First-principles data

We ran r²SCAN on CaGaSn2 [I4/mmm] and found that its Sn 5p electron count per atom (filled states) is 2.8 and its normalized first moment of the occupied Sn 5p projected density of states about E_F is -2.76 eV.